When SrSi2 (P-3m1) is calculated with derived from the RPA on formation and cohesion (on PBEsol's orbitals), the compound E_f per Sr atom (RPA) is -1.12 eV.